formula	space group	functional	result
BaAuIn2Al	I4mm	r2SCAN meta-GGA	unit cell volume (Z = 2) 260.6 Å³
Ti-Ru-Ga compound TiRuGa	P-62m, hexagonal	MS0	unit-cell volume (Z = 3) 130.6 Å³
CsClF2	Pnma	HSE06 hybrid DFT	cell volume V (16 atoms) 402.7 Å³
dititanium trioxide	R-3c, rhombohedral	PBEsol+D3(BJ)	cell volume V (hexagonal axes, 30 atoms) 299.6 Å³; volume per atom 9.987 Å³
tantalum niobium molybdenum phosphide (TaNbMoP3)	Amm2, orthorhombic	PET-MAD-S 1.6 (machine-learned potential)	unit cell volume 184.3 Å³; number of formula units Z 2
ScHfIrZn	F-43m	r2SCAN meta-GGA	unit cell volume 279.7 Å³; number of formula units Z 4; volume per atom 17.48 Å³
HgF	I4/mmm	r2SCAN meta-GGA	unit cell volume (8 atoms) 147.8 Å³; volume per atom 18.48 Å³
MgVSiO4	Imma, orthorhombic	r2SCAN meta-GGA	unit cell volume (56 atoms) 552.2 Å³; volume per atom 9.860 Å³
Sr2BiNbO6	Amm2	MACE-MPA-0 (machine-learned potential)	unit cell volume (20 atoms) 487.8 Å³; volume per atom 24.39 Å³
rubidium titanium fluoride (RbTiF4)	Cmcm, orthorhombic	r²SCAN+U	volume of the unit cell 408.5 Å³; number of formula units Z 4; volume per atom 17.02 Å³
potassium nickel molybdenum oxide (KNiMo2O8)	P-3m1, trigonal	PBE+U	volume of the unit cell (12 atoms) 209.0 Å³
Cd3TeSe2	Cm, monoclinic	DFT (PBEsol)	cell volume V (24 atoms) 724.0 Å³; volume per atom 30.17 Å³
GaSbTe	R-3m, rhombohedral	r²SCAN+rVV10	cell volume (hexagonal axes) 576.4 Å³; number of formula units Z 6
HgMg3S3Se	P3m1, trigonal	optB88-vdW	volume of the conventional unit cell 200.8 Å³; number of atoms in the cell 8
NbWS3Se	Cm	PBE+D3(BJ)	unit cell volume 449.5 Å³; number of atoms in the cell 24
rutile titanium(IV) oxide	-	rev-vdW-DF2	unit-cell volume 63.28 Å³; number of formula units Z 2